{"formula": "tetragonal LaAu4In2", "sg": "I4/mmm", "xc": "r²SCAN", "magnetic moment [μB per formula unit]": 0.00}
{"formula": "monoclinic Pb4FeSb6S14", "sg": "P21/c", "xc": "MS2", "magnetic moment [μB per formula unit]": 0.00}
{"formula": "orthorhombic Rb3RhO3", "sg": "Cmcm", "xc": "r²SCAN", "magnetic moment [μB per formula unit]": 4.00}
{"formula": "rhombohedral CdZn4Te5", "sg": "R3m", "xc": "HSE06+D3", "magnetic moment [μB per formula unit]": 0.00}
{"formula": "rhombohedral Sr3La2As4", "sg": "R-3m", "xc": "r²SCAN", "magnetic moment [μB per formula unit]": 0.00}
{"formula": "NpI3", "sg": "P63/m", "xc": "WC", "remark": "not the ground state", "magnetic moment [μB per formula unit]": 4.0}
{"formula": "orthorhombic KGdHfO4", "sg": "Cmcm", "xc": "r²SCAN", "magnetic moment [μB per formula unit]": 0.00}
{"formula": "cubic TiAuAl", "sg": "F-43m", "xc": "GGA-PBEsol", "magnetic moment [μB per formula unit]": 0.00}
{"formula": "hexagonal CoFe2Sc2O7", "sg": "P63mc", "xc": "r²SCAN+U", "magnetic moment [μB per formula unit]": 0.00}
{"formula": "monoclinic calcium monocarbide", "sg": "C2/m", "xc": "r²SCAN", "magnetic moment [μB per formula unit]": 0.00}
{"formula": "monoclinic strontium metaborate", "sg": "C2", "xc": "GGA-PBE", "magnetic moment [μB per formula unit]": 0.00}
{"formula": "rhombohedral PtNi6", "sg": "R-3", "xc": "N12", "remark": "another spin order may be lower", "magnetic moment [μB per formula unit]": 3.81}
{"formula": "rhombohedral CdNi2TeO6", "sg": "R3", "xc": "r²SCAN+U", "magnetic moment [μB per formula unit]": 0.00}
{"formula": "triclinic InTaF3", "sg": "P-1", "xc": "r²SCAN", "magnetic moment [μB per formula unit]": 0.00}
{"formula": "rhombohedral Na5Ce3S8", "sg": "R-3m", "xc": "r²SCAN", "magnetic moment [μB per formula unit]": 0.00}
{"formula": "tetragonal Mo2Si", "sg": "I4/mcm", "xc": "r²SCAN", "magnetic moment [μB per formula unit]": 0.00}
{"formula": "orthorhombic lithium nickel silicate", "sg": "Pmn21", "xc": "r²SCAN+U", "magnetic moment [μB per formula unit]": 0.00}
{"formula": "monoclinic LiMn2F7", "sg": "C2/c", "xc": "r²SCAN+U", "remark": "the magnetic order is undecided", "magnetic moment [μB per formula unit]": 8.0}
{"formula": "hexagonal Zr4InC2S", "sg": "P-6m2", "xc": "r²SCAN", "magnetic moment [μB per formula unit]": 0.00}
{"formula": "cubic platinum digermanide", "sg": "Pa-3", "xc": "GGA-PBE", "magnetic moment [μB per formula unit]": 0.00}
{"formula": "rhombohedral Ba2SnSbO6", "sg": "R3m", "xc": "r²SCAN+rVV10", "magnetic moment [μB per formula unit]": 0.00}
{"formula": "AgNi2Co3", "sg": "P4/mmm", "xc": "r²SCAN+rVV10", "remark": "another spin order may be lower", "magnetic moment [μB per formula unit]": 7.03}
{"formula": "hexagonal ErNb4C5", "sg": "P63/mmc", "xc": "r²SCAN", "remark": "4f moments left out", "magnetic moment [μB per formula unit]": 0.00}
{"formula": "orthorhombic Ba31Se32", "sg": "Amm2", "xc": "r²SCAN+rVV10", "magnetic moment [μB per formula unit]": 0.00}